Calculated properties

monoclinic Hf2NbVN2 in Pm by DFT-r2SCAN → cell volume (Z = 1) 81.22 Å³